Computed values

formula  space group  theory  result
MoFe3Pt4  #51  r²SCAN with spin–orbit coupling  local orbital moment on Mo for spin quantisation along the c axis -0.004 μ_B
CsCrGe2Br8  #147  r²SCAN with spin–orbit coupling  local orbital moment on Cr for spin quantisation along the c axis 0.009 μ_B; m_L(Cr) with spins along the a direction 0.017 μ_B
NbCrMnAl  #216  r²SCAN with spin–orbit coupling  m_L(Nb) with spins along the a direction -0.016 μ_B; m_L(Cr) with spins along the a direction -0.012 μ_B; m_L(Mn) with spins along the a direction 0.008 μ_B; m_L(Al) with spins along the a direction 0.003 μ_B
Cs3PtO4  #139  r²SCAN with spin–orbit coupling  m_L(O) with spins along the a direction 0.002 μ_B
double perovskite Ca2CrTaO6  -  r²SCAN with spin–orbit coupling  orbital magnetic moment of chromium with spins along the b axis -0.034 μ_B
Tl3Mn2VF9  #164  r²SCAN with spin–orbit coupling  local orbital moment on V for spin quantisation along the c axis -0.019 μ_B; m_L(V) with spins along the a direction -0.019 μ_B
Na2HgGaF8  #65  r²SCAN with spin–orbit coupling  m_L(Hg) with spins along the a direction 0.036 μ_B; local orbital moment on Hg for spin quantisation along the c axis 0.144 μ_B
Sr2BiFeO6  P21/c  r²SCAN with spin–orbit coupling  orbital magnetic moment of iron with spins along the b axis 0.013 μ_B
MnCr3Te8  #166  r²SCAN with spin–orbit coupling  m_orb(Mn) for M ∥ [1 −1 0] 0.059 μ_B
BaCo4B4  P42/n  r²SCAN with spin–orbit coupling  m_L(Co) with spins along the a direction 0.013 μ_B
TaNiRhGa  #119  r²SCAN with spin–orbit coupling  local orbital moment on Ni for spin quantisation along the c axis 0.065 μ_B; local orbital moment on Rh for spin quantisation along the c axis 0.019 μ_B; m_L(Ta) with spins along the a direction -0.011 μ_B; m_L(Ni) with spins along the a direction 0.047 μ_B
Sr3V2H2O5  Immm  r²SCAN with spin–orbit coupling  local orbital moment on V for spin quantisation along the c axis -0.032 μ_B; orbital magnetic moment of vanadium with spins along the b axis -0.032 μ_B
Hf6FeBi2  #189  r²SCAN with spin–orbit coupling  local orbital moment on Fe for spin quantisation along the c axis 0.060 μ_B; m_orb(Fe) for M ∥ [120] 0.047 μ_B
YTiCo2  P4/mmm  r²SCAN with spin–orbit coupling  local orbital moment on Co for spin quantisation along the c axis 0.043 μ_B; m_L(Co) with spins along the a direction 0.049 μ_B
Nb2FeIn  #123  r²SCAN with spin–orbit coupling  orbital magnetic moment of iron with spins along the b axis 0.045 μ_B; local orbital moment on Fe for spin quantisation along the c axis 0.039 μ_B
NbFeRh6  #123  r²SCAN with spin–orbit coupling  local orbital moment on Nb for spin quantisation along the c axis -0.005 μ_B
ZrCoAu  Cmcm  r²SCAN with spin–orbit coupling  local orbital moment on Co for spin quantisation along the c axis 0.052 μ_B; orbital magnetic moment of zirconium with spins along the b axis -0.002 μ_B; orbital magnetic moment of cobalt with spins along the b axis 0.052 μ_B
TiFe2B2  #139  r²SCAN with spin–orbit coupling  local orbital moment on Ti for spin quantisation along the c axis -0.001 μ_B; local orbital moment on Fe for spin quantisation along the c axis 0.032 μ_B
spinel CdCr2S4  Fd-3m  r²SCAN with spin–orbit coupling  m_L(Cr) with spins along the a direction -0.020 μ_B
W3MnB3  #63  r²SCAN with spin–orbit coupling  m_L(Mn) with spins along the a direction 0.123 μ_B; orbital magnetic moment of manganese with spins along the b axis 0.079 μ_B
Ni2MnAl  I4/mmm  r²SCAN with spin–orbit coupling  local orbital moment on Ni for spin quantisation along the c axis 0.036 μ_B; m_L(Ni) with spins along the a direction 0.027 μ_B
Gd2GeCl2  #164  r²SCAN with spin–orbit coupling  m_L(Gd) with spins along the a direction 0.010 μ_B
ScVZn4  #216  r²SCAN with spin–orbit coupling  m_L(Sc) with spins along the a direction -0.003 μ_B; m_L(V) with spins along the a direction -0.029 μ_B
Cr2Pt6B  Fm-3m  r²SCAN with spin–orbit coupling  m_L(Cr) with spins along the a direction 0.094 μ_B; m_L(Pt) with spins along the a direction -0.048 μ_B; m_L(B) with spins along the a direction 0.004 μ_B
ScFeRu  #74  r²SCAN with spin–orbit coupling  m_L(Sc) with spins along the a direction -0.004 μ_B; local orbital moment on Sc for spin quantisation along the c axis -0.004 μ_B
TiV2Ru  #216  r²SCAN with spin–orbit coupling  m_L(Ti) with spins along the a direction -0.004 μ_B; m_L(Ru) with spins along the a direction 0.004 μ_B
Nb2FePd  #123  r²SCAN with spin–orbit coupling  local orbital moment on Nb for spin quantisation along the c axis -0.003 μ_B; local orbital moment on Fe for spin quantisation along the c axis 0.041 μ_B; local orbital moment on Pd for spin quantisation along the c axis -0.001 μ_B; m_L(Nb) with spins along the a direction -0.003 μ_B; m_L(Fe) with spins along the a direction 0.038 μ_B; m_L(Pd) with spins along the a direction 0.007 μ_B
Zr8Fe3Cu  #21  r²SCAN with spin–orbit coupling  orbital magnetic moment of copper with spins along the b axis -0.002 μ_B; local orbital moment on Cu for spin quantisation along the c axis -0.003 μ_B
Zr2FeH5  #130  r²SCAN with spin–orbit coupling  local orbital moment on Fe for spin quantisation along the c axis 0.048 μ_B; m_L(Fe) with spins along the a direction 0.052 μ_B
Ag2CoSn3Se8  R-3m  r²SCAN with spin–orbit coupling  local orbital moment on Co for spin quantisation along the c axis 0.062 μ_B; m_L(Co) with spins along the a direction 0.055 μ_B
CsVP2S7  #5  r²SCAN with spin–orbit coupling  orbital magnetic moment of vanadium with spins along the b axis -0.028 μ_B